r2SCAN gives Na₃Np₂HfS₆ (C2/m) a mean Bader basin volume (Na) of 9.2 Å³, a mean Bader basin volume (Np) of 21.0 Å³, a mean Bader basin volume (Hf) of 13.2 Å³ and a mean Bader basin volume (S) of 30.7 Å³.